DFT results

lanthanum cobalt bromide (La₂Co₂Br) (P-6m2) / r²SCAN (remark: the magnetic order is undecided) / magnetic moment 0.5 μB per atom
Ba₂Ca₂BiSbO (I4mm) / r²SCAN+rVV10 shifted to the HSE06 gap / theoretical onset above band gap 0.02 eV / onset of direct absorption at 10 per μm 2.45 eV / direct absorption at 589 nm 7.4 per μm / efficiency of an ideal solar cell 0.5 μm thick by direct absorption 28.0 %
Hf2CoPd3Ge3 (Amm2), on the lattice of Ti2CoPd3Ge3 / SOGGA / density of states within about 0.2 eV of the Fermi level 0.639 states/eV per atom / spin polarisation near the Fermi level -12.40 % / largest spin moment on one atom 0.774 μB
CsTaI6 (C2/m) / vdW-DF-C09 / hole mass (harmonic mean over directions) 0.332 m_e
cubic CoSi₂(111) on SnSe(100) [Pnma] / r²SCAN+rVV10 (remark: this method failed a lab check: work of separation) / work of separation 0.68 J/m²
intermetallic Mg₅ZnIn₂ (P6₃/mmc) / r²SCAN / unscreened plasma energy of free electrons 4.79 eV / least unscreened plasma energy over polarisations 3.96 eV / lowest plasmon 11.25 eV / plasmonic quality −ε1/ε2 at 633 nm 0.41 / sunlight absorbed by an opaque piece 29 % / daylight through a 10 nm film 9 %
TbMo6S8 (R-3) / r²SCAN (remark: metallic, and in good metals electrons carry most of the heat) / bulk over shear modulus 2.00 / longitudinal sound speed 5.16 km/s / transverse sound speed 2.82 km/s / mean sound speed 3.15 km/s / Debye temperature 356 K / minimum lattice thermal conductivity 0.87 W/(m K)
NaAlO2 (P41212) / r²SCAN / electron Frohlich coupling 2.40 / electron polaron binding 158 meV / electron polaron mass 0.71 m_e / hole Frohlich coupling 6.15 / mean longitudinal polar phonon 64 meV
HoGa2 (P6/mmm), (11-21) surface / r²SCAN / work function 4.1 eV
C12H8AgN5O3 (C2) / HSE06+D3(BJ) / electron effective mass 2.90 electron masses
Ag₃H₂F (I4/mmm) / HSE / lowest optical phonon at the zone centre (negative if imaginary) -285.5 cm⁻¹
calcium copper gold arsenide (Ca₂Cu₃AuAs₄) (P-4m2) / r²SCAN / nearest neighbours (Cu–As) 2.35 Å / nearest neighbours (Au–As) 2.60 Å / nearest neighbours (Ca–As) 3.16 Å
V2W (P-3m1), (10-10) surface, 7.3 Å film / r²SCAN+D3(BJ) / density of states within about 0.2 eV of the Fermi level 1.151 states/eV per atom
chalcopyrite AgInTe₂(110) on triclinic Te₃SeO₈(001) / r²SCAN+rVV10 / work of separation 0.31 J/m² / shortest distance across 2.25 Å / interface dipole 0.91 eV
francium gold arsenide (Fr₂AuAs) (Cmcm) / r²SCAN+rVV10 shifted to the HSE06 gap / refractive index at 589 nm (along a) 2.70 / refractive index at 589 nm (along b) 3.42 / refractive index at 589 nm (along c) 3.53
Pr₂ZnGeO₆ (R-3) / r²SCAN shifted to the HSE06 gap (remark: 4f levels left out) / onset of direct absorption at 1 per μm 5.78 eV / theoretical onset above band gap 0.46 eV / onset of direct absorption at 10 per μm 6.24 eV / direct absorption at 589 nm 0.00 per μm / efficiency of an ideal solar cell 0.5 μm thick by direct absorption 0.0 %